r2SCAN with HSE06 band edges gives N at the O position in monoclinic AlNbO4 (most favourable growth environment for this defect, position 4i, (x, y, z) = (0.27, 0, 0.17)) an E_f(q = +2, E_F = E_VBM) of -0.16 eV, an E_f(q = +1, E_F = E_VBM) of 1.15 eV, an E_f(q = 0, E_F = E_VBM) of 3.07 eV and an E_f(q = -1, E_F = E_VBM) of 4.67 eV. r2SCAN with HSE06 band edges gives the O self-interstitial in Zn2SnO4 (P4122, no. 91) (remark: further charges may be stable) an unpaired electron number in the q = +1 state of 1, an unpaired electron number in the q = 0 state of 0.00 and an unpaired electron number in the q = -2 state of 0.00. PBEsol+D3(BJ) gives MgSnSi2O6 (R3, no. 146) (remark: doubtful) an electron band mass of 1.48 m_0. r2SCAN+U gives maricite NaMnPO4 (Pnma) a T_N of 16 K, a mean-field ordering temperature of 21 K, a Weiss temperature of -20 K, a magnon band width of 2.2 meV, a maximum magnon propagation speed of 1.1 km s⁻¹ and a minimum spin-wave velocity of 0.78 km s⁻¹. r2SCAN gives TbCuW2O8 (P-1, no. 2) a B of 120 GPa. HSE06 gives In vacancy in In6MoO12 (R-3) (remark: further charges may be stable) a (+/2+) double donor level above the valence band of 1.79 eV, a (+/2+) double donor level below the conduction band of 1.88 eV, a (3-/+) transition level above the valence band of 1.82 eV and a (3-/+) transition level below the conduction band of 1.85 eV. r2SCAN gives Ir2AgSn4 (R-3m, no. 166) a bulk modulus K of 100 GPa. r2SCAN gives Sr2GdRuO6 (P21/c, no. 14) an energy of the lowest non-altermagnetic order relative to the lowest altermagnetic order of -0.4 meV per magnetic atom. r2SCAN predicts that Rh2GaB2 (I4/mmm, no. 139) has an imaginary part of the interband dielectric function at 3 eV of 14 and an imaginary part of the interband dielectric function at 5 eV of 11. r2SCAN predicts that a (20-3)-oriented surface of Li5Mg2Ag5 (C2/m, no. 12) has a surface energy σ of 0.8 J/m^2. r2SCAN predicts that NaBa3BiO6 (R-3c, no. 167) has a max. polar LO freq. of 552 cm⁻¹. r2SCAN predicts that Mn2AlB2 MAB phase (Cmmm) (+2% uniaxial strain along [001]) has a magnetic moment per atom of 0.2 μB per atom. r2SCAN gives SrNi4Ga6 (P-6m2, no. 187) a reflectivity (450 nm) of 46 %, a reflectivity (550 nm) of 61 %, a reflectivity (633 nm) of 66 % and a reflectivity (650 nm) of 67 %. r2SCAN predicts that SrPb (Cmcm, no. 63) has a L* value of 76, a CIELAB a* of 0.00, a CIELAB b* of -3 and a chroma C* of 3. r2SCAN predicts that the (10-11) surface of TiP (P63/mmc) (ending in half a plane of P over P and Ti) has a surface relaxation Δz of the outer P atoms (relative to the slab center, outward positive) of 0.05 Å. r2SCAN+rVV10 gives CeIBrF (R3m, no. 160) an absolute value of the spin moment μ_S at the Ce site (SOC included) of 0.95 μ_B.